Simulation summary

1. 4H-SiC, doped with 10^20.2 cm⁻³ Al and 10^19 cm⁻³ N, grown at 1600 °C with anion share 0.7: our DFT code (r2SCAN) base-10 logarithm of the hole concentration per cm³ 19.71, acceptor level E$_{A}$ 0.160 eV, log₁₀ of the charge carried by compensating defects in e per cm³ 18.06, dopant supersaturation 0.134 eV
2. WS2, doped with 10^17.4 cm⁻³ Nb, grown at 650 °C with anion share 0.3: VASP (PBEsol) base-10 logarithm of the hole concentration per cm³ 17.10, acceptor level E$_{A}$ 0.110 eV, dopant supersaturation -0.977 eV
3. GaSe, doped with 10^18 cm⁻³ Cd, grown at 900 °C with anion share 1: VASP (PBEsol) base-10 logarithm of the hole concentration per cm³ 17.79, acceptor level E$_{A}$ 0.0635 eV, log₁₀ of the charge carried by compensating defects in e per cm³ 16.94, dopant supersaturation -0.110 eV
4. zinc-doped InAs with a dopant concentration of 10^19.38 cm⁻³, annealed at 450 °C after growth at 900 °C, an anion share of 0.58 and a hydrogen partial pressure of 10^−1 bar: HSE (33% exact exchange) defect energies in mass action base-10 logarithm of the hole concentration per cm³ 19.32, log₁₀ of the charge carried by compensating defects in e per cm³ 18.23, log₁₀ of the solute saturation concentration in cm⁻³ 20.48, dopant supersaturation -0.232 eV
5. SnS grown at 300 °C (anion share 0.7) with K at a doping level of 10^16.3 cm⁻³: VASP (PBEsol with hybrid band edges) base-10 logarithm of the hole concentration per cm³ 17.72, acceptor level E$_{A}$ 0.00140 eV, log₁₀ of the solute saturation concentration in cm⁻³ 19.15, dopant supersaturation -0.491 eV
6. GaSb, doped with 10^20.15 cm⁻³ Zn, grown at 700 °C with anion share 0.7: VASP (PBEsol with hybrid band edges) base-10 logarithm of the hole concentration per cm³ 20.15, log₁₀ of the charge carried by compensating defects in e per cm³ 17.38, dopant supersaturation -0.156 eV
7. Ga- and Sn-doped GeSi (35% Si, [Ga] = 10^20.12 cm⁻³, [Sn] = 10^20 cm⁻³) grown at 900 °C: VASP (PBEsol with hybrid band edges) base-10 logarithm of the hole concentration per cm³ 20.12, log₁₀ of the solute saturation concentration in cm⁻³ 20.41, dopant supersaturation -0.166 eV
8. niobium-doped MoTe$_{2}$ with a dopant concentration of 10^20.7 cm⁻³, annealed at 425 °C after growth at 800 °C, an anion share of 0.7 and a hydrogen partial pressure of 10^0 bar: our DFT code (r2SCAN) base-10 logarithm of the hole concentration per cm³ 20.70, acceptor level E$_{A}$ 0.0649 eV, log₁₀ of the solute saturation concentration in cm⁻³ 20.95, dopant supersaturation -0.112 eV
9. GaAs grown at 750 °C (anion share 0.5) with Zn at a doping level of 10^18.93 cm⁻³: VASP (PBEsol) base-10 logarithm of the hole concentration per cm³ 18.93, acceptor level E$_{A}$ 0.0212 eV, log₁₀ of the charge carried by compensating defects in e per cm³ 13.29, dopant supersaturation -0.736 eV
10. GaP, doped with 10^18.1 cm⁻³ Be, grown at 900 °C with anion share 0.8 and 10^−3.5 bar of hydrogen, annealed at 350 °C: VASP (PBEsol) base-10 logarithm of the hole concentration per cm³ 18.00, log₁₀ of the charge carried by compensating defects in e per cm³ 14.74, dopant supersaturation -0.752 eV
11. WSe$_{2}$ grown at 650 °C (anion share 0.3) with Nb at a doping level of 10^17.4 cm⁻³: HSE06 defect energies in mass action base-10 logarithm of the hole concentration per cm³ 16.98, dopant supersaturation -1.23 eV
12. aluminum-doped germanium grown at 400 °C with a dopant concentration of 10^18.9 cm⁻³: VASP (PBEsol with hybrid band edges) base-10 logarithm of the hole concentration per cm³ 18.90, acceptor level E$_{A}$ 0.00694 eV, dopant supersaturation -0.245 eV
13. GaAs, doped with 10^17.8 cm⁻³ Be, grown at 850 °C with anion share 1: our DFT code (r2SCAN) base-10 logarithm of the hole concentration per cm³ 17.73, acceptor level E$_{A}$ 0.0202 eV, log₁₀ of the solute saturation concentration in cm⁻³ 20.11, dopant supersaturation -0.966 eV
14. solid solution of 25% Si in Ge grown at 900 °C and containing 10^19 Ga dopant atoms per cm³: our DFT code (r2SCAN) base-10 logarithm of the hole concentration per cm³ 19.00, dopant supersaturation -0.828 eV
15. MoS$_{2}$ grown at 1100 °C (anion share 0.85) with Nb at a doping level of 10^20.67 cm⁻³: HSE06 defect energies with mass action base-10 logarithm of the hole concentration per cm³ 20.67, dopant supersaturation -0.00282 eV
16. diamond (C), doped with 10^20.38 cm⁻³ B and 10^19 cm⁻³ N, grown at 1700 °C with 10^−3 bar of hydrogen, annealed at 575 °C: VASP (PBEsol with hybrid band edges) (remark: hydrogen from H2 or its compound with the anion, whichever gives it the lower chemical potential) base-10 logarithm of the hole concentration per cm³ 19.07, log₁₀ of the solute saturation concentration in cm⁻³ 16.64, dopant supersaturation 0.464 eV
17. gallium-doped germanium grown at 750 °C with a dopant concentration of 10^20.15 cm⁻³: HSE (25% exact exchange in Si, 33% in Ge) defect energies in mass action base-10 logarithm of the hole concentration per cm³ 20.15, log₁₀ of the solute saturation concentration in cm⁻³ 20.60, dopant supersaturation -0.304 eV
18. CuInSe$_{2}$:Mg (N_Mg = 10^18 cm⁻³, T$_{growth}$ = 600 °C, anion share = 1, Cu share = 0.8): VASP (PBEsol with hybrid band edges) base-10 logarithm of the hole concentration per cm³ 17.07, log₁₀ of the charge carried by compensating defects in e per cm³ 20.41